DFT results

At the SevenNet-0+D3(BJ) (machine-learned potential) level, GaBNAs (#187) (remark: doubtful: it relaxed to a cell whose proportions differ from the given one's by over 8%) shows a volume of 15 Å³/atom.
At the HSE06 level, Ti3Mo4 (I4/mmm) (at 10 GPa) shows a volume of 15 Å³/atom.
According to HSE06, Sc2SbPO6 (#160) has a volume of 15 Å³/atom.
According to r2SCAN, AlAuLu (#189) has a volume of 20 Å³/atom.